DFT results

compound, space group, system, theory, remark, result, experiment
YRu2P2, I4/mmm, -, r²SCAN, -, unscreened Drude plasma energy 4.33 eV; smallest eigenvalue of the unscreened plasma frequency tensor 3.71 eV; lowest plasmon frequency 20.58 eV; solar absorptance of an opaque sample 49 %; light transmittance τ_v of a 10 nm layer 31 %; spectral extent of optical hyperbolicity 0.00 eV, -
MgHPO3·6H2O, R3, -, r2SCAN+rVV10, -, C15 -3.2 GPa, -
non-crystalline 83SiO2·17P2O5, -, -, r2SCAN+rVV10, a learned potential made the glass, mass density 2.339 g/cc; modulus of elasticity 63.827 GPa; avg. CN of cations 4.042; average distance between bonded atoms 1.601 angstrom; energy of formation from the elements -2.726 eV per atom, -
Cs3Ac2NpSe6, C2/m, -, r2SCAN+rVV10, -, principal EFG component V_zz at the Ac site 12.4 ×10²¹ V/m²; asymmetry parameter η of the Ac EFG tensor 0.05, -
Sr2YSe3, P-3m1, -, r2SCAN+rVV10, -, reflectance (λ = 450 nm) 12 %; reflectance (λ = 550 nm) 6 %; reflectance (λ = 633 nm) 6 %; reflectance (λ = 650 nm) 9 %, -
MgRuIn4, I4/mcm, recoil-free γ-ray resonance absorption by ruthenium-99, r²SCAN, -, isomeric shift of ruthenium referred to Ru metal -0.58 mm/s; Ru quadrupole coupling constant 0.34 mm/s; principal EFG component V_zz at the Ru site 4.33 ×10²¹ V/m²; asymmetry parameter η of the Ru EFG tensor 0.00, -
AgAlS2, R-3m, -2.4% [1-100] uniaxial strain, r²SCAN, -, theoretical electronic band gap 2.0 eV, "unstrained AgAlS2 (chalcopyrite, I-42d): band gap 3.13 eV"
α-ZrI2, P21/m, -, r2SCAN + spin-orbit coupling, "The undoped crystal's own electrons and holes change the coefficient by 10 μV/K or more up to 10¹⁸ per cm³ at 300 K, up to 10²⁰ at 600 K and up to 10²⁰ at 900 K, and the second set's often at heavier doping and lower temperature too. Those values, of which some even have their sign reversed, hang on the gap, and on giving electrons and holes the same relaxation time. r2SCAN usually makes a gap too narrow", thermoelectric power of the undoped crystal at room temperature with density-of-states scattering 291 μV/K; thermoelectric power of the undoped crystal at 600 K with density-of-states scattering 132 μV/K; thermoelectric power of the undoped crystal at 900 K with density-of-states scattering 34 μV/K, -
Hf2Zr3Rh, R-3m, -, SevenNet-0 (machine-learned potential), -, modulus of rigidity (Hill average) 14.97 GPa; modulus of elasticity (Hill average) 42.92 GPa; stiffness matrix element C11 111.2 GPa; stiffness matrix element C12 91.48 GPa; stiffness matrix element C13 104.4 GPa; stiffness matrix element C33 202.4 GPa, -
NaLaSn2(P2S6)2, P1, -, "at 0 K, r2SCAN", -, largest clamped electro-optic coefficient 13.50 pm/V; maximum clamped n³r/ε (ε along the applied field) 12.05 pm/V; clamped n³r along the optimal direction 208.5 pm/V, -
CsTlTeSe4, Cm, -, r²SCAN, -, enthalpy of formation -0.5 eV per atom, -
Sc6Au5Sn, Immm, -, r²SCAN, -, bandgap calculated with spin–orbit coupling (SOC) 0.00 eV, -
Rb3SrMg2F9, P-3m1, -, r²SCAN, -, mean atomic volume 15 Å^3/atom, -
Li2ReCl6, R-3, -, HSE06, -, theoretical E_g (1L) 3.14 eV, -
Zn2ScSbO6, R3, "(11-20) slab, O-terminated, with O and O beneath, from the bulk band edges", r²SCAN, -, VBM depth below vacuum 7.5 eV, -
non-crystalline Si5B20C75 (2.945 g/cm3), -, -, r2SCAN+rVV10, a learned potential made the glass; this method failed its lab check; its conductivities tend to be low, Allen–Feldman thermal conductivity κ_AF at T = 100 K 0.440 W/(m K); Allen–Feldman thermal conductivity κ_AF at T = 150 K 0.823 W/(m K); Allen–Feldman thermal conductivity κ_AF at T = 200 K 1.20 W/(m K); Allen–Feldman thermal conductivity κ_AF at T = 250 K 1.54 W/(m K); Allen–Feldman thermal conductivity κ_AF at T = 400 K 2.24 W/(m K); Allen–Feldman thermal conductivity κ_AF at T = 500 K 2.50 W/(m K), -
CuCd2InSe4, Cm, +2% (010) biaxial strain, r²SCAN, -, mean atomic volume 27 Å^3/atom, -
Fe4Se5, Cmcm, -, HSE06, not the ground state, theoretical electronic band gap 0.0 eV, -
ZrGa2 on Si(111), -, -, r²SCAN, -, interfacial energy 0.70 J/m², -
C15H15Hf, P63/m, -, r2SCAN+rVV10, -, bulk modulus divided by modulus of rigidity 1.62; longitudinal acoustic velocity 3.46 km s⁻¹; shear wave velocity 2.01 km s⁻¹; mean sound speed 2.24 km s⁻¹; T_D 324 K; theoretical minimum κ_L 0.99 W/(m K), -
MoCr2Ir5, Fmm2, -, r²SCAN, -, largest spin magnetic moment in an atom-centered sphere 2.50 μB; average spin splitting within 1 eV below the valence band maximum 0.071 eV; mean spin splitting ⟨ΔE_s⟩ of the empty bands (lowest 1 eV) 0.052 eV; energy of the most stable non-altermagnetic spin configuration with respect to the most stable altermagnetic one 12 meV per magnetic atom, -
B2 TiRu, -, -, r2SCAN + spin-orbit coupling, "The undoped crystal's own electrons and holes change the coefficient by 10 μV/K or more up to 10²¹ per cm³ at 300 K, up to 10²¹ at 600 K and up to 10²¹ at 900 K, and the second set's often at heavier doping and lower temperature too. Those values hang on the overlap, and on giving electrons and holes the same relaxation time. HSE06 gives these bands no gap", intrinsic σ/τ at room temperature 450 ×10¹⁸ per Ω m s; intrinsic σ/τ at 600 K 450 ×10¹⁸ per Ω m s; intrinsic σ/τ at 900 K 450 ×10¹⁸ per Ω m s, -
SnInSbTe4, -, free-standing 2D crystal, revTPSS, doubtful, electron affinity χ 4.8 eV, -
AuRuF6, C2/m, -, r2SCAN+rVV10, -, largest spin magnetic moment in an atom-centered sphere 1.54 μB, -
CaIn2Sb, P4/mmm, on the lattice of CaIn2Bi, AM05, -, density of states within about 0.2 eV of the Fermi energy 0.436 states/eV per atom, -
TaW2CN2, Amm2, -, r²SCAN, -, ρ(300 K) 36 uOhm cm, -
Mo8O23, P2/c, "(010) surface, ending in half a plane of O over 4 Mo, from the bulk band edges", r2SCAN+U, -, surface electron affinity χ 5.6 eV, -
ZnBe2Te3, Cc, absolute temperature 600 K, r²SCAN, -, phonon thermal conductivity 7.9 W/(m K); κ_L (isotopically pure) 8.1 W/(m K); lattice thermal conductivity at a grain size of 100 nm 4.1 W/(m K); lattice heat diffusivity 4.8 mm²/s; volumetric specific heat at constant volume 1.63 MJ/(m³ K); heat-capacity-weighted anharmonic linewidth-to-frequency ratio in percent 1.7, -
CuAlTeSe, Cc, -, r²SCAN, -, electron effective mass along a direction 6° from [001] 0.14 m₀; b-axis electron effective mass 0.16 m₀; m_e* (6° from a*) 0.16 m₀, -
CsCoUS3, Cmcm, -, r2SCAN+rVV10, -, ΔE_hull 0.0 meV atom⁻¹; crystal binding energy relative to isolated atoms 4.96 eV per atom; ρ 5.63 g/cc; formation energy with SOC -1.459 eV per atom, -
Ba4Tl3InBi4, Cm, -, rev-vdW-DF2, doubtful: it includes the strain energy of another functional's geometry, enthalpy of formation -0.6 eV per atom, -
MgO, -, "He migration by the interstitial mechanism, rock-salt, charge 0", RPA+ on r2SCAN's orbitals, this method missed its lab check, barrier to long-range migration in 3D 0.75 eV, -